C10H24Br2GeP2 in C2/c
functional: r2SCAN+rVV10
electron effective mass m_n* (density of states): 5.0 m_e
effective DOS N_c (T = 300 K): 2.8e+20 cm^-3
ΔE to next CB: 0.00 eV
m_h*: 16 m_e
hole DOS mass m_dh: 13 m_e
VB effective density of states at 300 K: 1.2e+21 cm^-3

Bi2 S4 Sn1 in C2/m
functional: r2SCAN+rVV10
electron effective mass m_n* (density of states): 0.41 m_e
effective DOS N_c (T = 300 K): 6.7e+18 cm^-3
ΔE to next CB: 0.16 eV
m_h*: 0.57 m_e
hole DOS mass m_dh: 1.4 m_e
VB effective density of states at 300 K: 4.1e+19 cm^-3

S14 Si2 Y6 Zn1 in P3
functional: r²SCAN
electron effective mass m_n* (density of states): 1.3 m_e
effective DOS N_c (T = 300 K): 3.6e+19 cm^-3
ΔE to next CB: 0.42 eV
m_h*: 4.3 m_e
hole DOS mass m_dh: 7.9 m_e
VB effective density of states at 300 K: 5.5e+20 cm^-3

H1 Li2 O9 P3 in P1
functional: r²SCAN
electron effective mass m_n* (density of states): 0.59 m_e
effective DOS N_c (T = 300 K): 1.1e+19 cm^-3
ΔE to next CB: 1.35 eV
m_h*: 24 m_e
hole DOS mass m_dh: 22 m_e
VB effective density of states at 300 K: 2.6e+21 cm^-3

Cu1 Sc1 Se2 in P2_1/c
functional: r²SCAN
electron effective mass m_n* (density of states): 1.8 m_e
effective DOS N_c (T = 300 K): 5.9e+19 cm^-3
ΔE to next CB: 0.00 eV
m_h*: 0.60 m_e
hole DOS mass m_dh: 0.93 m_e
VB effective density of states at 300 K: 2.3e+19 cm^-3

C8H12NO5PS2 in P2_1/m
functional: r2SCAN+rVV10
electron effective mass m_n* (density of states): 9.3 m_e
effective DOS N_c (T = 300 K): 7.1e+20 cm^-3
ΔE to next CB: 0.00 eV
m_h*: 11 m_e
hole DOS mass m_dh: 12 m_e
VB effective density of states at 300 K: 1e+21 cm^-3

Sr4FeNbO8 in Cmmm
functional: r2SCAN+U
electron effective mass m_n* (density of states): 3.9 m_e
effective DOS N_c (T = 300 K): 1.9e+20 cm^-3
separation between the lowest conduction band and the next one of the same spin: 0.38 eV
m_h*: 11 m_e
hole DOS mass m_dh: 8.9 m_e
VB effective density of states at 300 K: 6.7e+20 cm^-3

C10H5F5Fe in P2_1/m
functional: r2SCAN+rVV10
electron effective mass m_n* (density of states): 9.3 m_e
effective DOS N_c (T = 300 K): 7.1e+20 cm^-3
ΔE to next CB: 0.00 eV
hole DOS mass m_dh: 40 m_e
VB effective density of states at 300 K: 6.3e+21 cm^-3
ΔE(VB1–VB2): 0.00 eV